Computed values

When C2 O6 Pd1 Yb1 [P1̄] is calculated with r²SCAN, the spin polarisation at Fermi level is -100 %.
We ran r²SCAN on KRh2O4 [Pm] and found that its spin polarisation at Fermi level is 0.0 %.